Calculated properties

When hexagonal Na$_3$As(0001)/cubic CsPbBr$_3$(100) is calculated with r2SCAN+rVV10, the W$_{sep}$ is 0.80 J m⁻², the shortest interatomic distance across the interface is 2.63 Å and the interface dipole potential is -1.91 eV.
We ran r2SCAN+rVV10 on cubic GaP(110)/tetragonal PbTiO$_3$(100) and found that its W$_{sep}$ is 0.77 J m⁻², its shortest interatomic distance across the interface is 1.99 Å and its interface dipole potential is 0.70 eV.
When P2/c ScTaO4(010) on P-3m1 Ge2As2Te5(0001) is calculated with r2SCAN+rVV10, the W$_{sep}$ is 0.351 J m⁻², the shortest interatomic distance across the interface is 3.11 Å and the interface dipole potential is 0.251 eV.
When Pnma TiSi(110) on I4/mmm Dy2O2Te(102) is calculated with r2SCAN+rVV10 (remark: this method failed a lab check: work of separation), the W$_{sep}$ is 1.10 J m⁻².
We ran r2SCAN+rVV10 on cubic SrSe(100)/cubic YNiBi(110) and found that its W$_{sep}$ is 0.722 J m⁻², its shortest interatomic distance across the interface is 2.95 Å and its interface dipole potential is -0.740 eV.
When cubic Lu$_2$O$_3$(100)/hexagonal AlN(11$\bar{2}$0) is calculated with r2SCAN+rVV10, the W$_{sep}$ is 1.53 J m⁻², the shortest interatomic distance across the interface is 1.74 Å and the interface dipole potential is -1.13 eV.
When R-3m Sb2Te3(0001) on Fm-3m PbS(111) is calculated with r2SCAN+rVV10, the W$_{sep}$ is 0.32 J m⁻² and the shortest interatomic distance across the interface is 3.50 Å.
We ran r2SCAN+rVV10 on HfO$_2$(100) (polar orthorhombic hafnia type) covered by Au(001) (remark: this method failed a lab check: a work of adhesion's change between two substrates) and found that its W$_{sep}$ is 0.70 J m⁻², its interfacial work of adhesion (bounded above by 2γ of the metal) is 0.70 J m⁻² and its contact angle (CA) is 120 deg.
When tetragonal Ba$_4$Sb$_2$O(001)/cubic C(100) is calculated with r2SCAN+rVV10, the W$_{sep}$ is 1.53 J m⁻² and the shortest interatomic distance across the interface is 2.22 Å.
When tetragonal CoGa$_3$(111)/hexagonal Cd(0001) is calculated with r2SCAN+rVV10, the W$_{sep}$ is 1.40 J m⁻², the shortest interatomic distance across the interface is 2.75 Å and the Φ(CoGa$_3$) − Φ(Cd) is 0.696 eV.
When CsCl-type YbPd(110)/tetragonal HgCdTe$_2$(100) [zincblende (110)] is calculated with r2SCAN+rVV10 (remark: this method failed a lab check: work of separation), the W$_{sep}$ is 1.65 J m⁻².
When cubic AlAs(110)/cubic BAs(110) is calculated with r2SCAN+rVV10, the W$_{sep}$ is 1.16 J m⁻², the shortest interatomic distance across the interface is 2.07 Å and the interface dipole potential is -0.73 eV.